compound  symmetry  theory  result
MgSi2  R-3m  MS1  conventional cell volume (hexagonal axes, Z = 3) 173.2 Å³
BeCrO4  I-4  r²SCAN+U  unit-cell volume (Z = 2) 177.7 Å³